Calculated properties

C4H16N2O8S2Zn (C2/m, No. 12) by r2SCAN+rVV10 -> energy above hull 139 meV/atom, cohesive energy 4.01 eV/atom, density 1.93 g/cm³
O11U6 (Cm, No. 8) by r2SCAN+U -> energy above hull 32 meV/atom, density 10.56 g/cm³